Computed values

Crystal	Space group	Functional	Im ε_inter at ħω = 0.5 eV	Im ε_inter at ħω = 0.75 eV	Im ε_inter at ħω = 1 eV	Im ε_inter at ħω = 1.25 eV	Im ε_inter at ħω = 1.5 eV	Im ε_inter at ħω = 2 eV
rhombohedral Cu3Si2	R-3m	r2SCAN	113	93	61	54	29	23